crystal; symmetry; system; theory; remark; specific surface energy [J/m²]
cubic LiZnGe; #216; (110) surface; DFT-PBEsol; perhaps lowered by a distortion; 0.50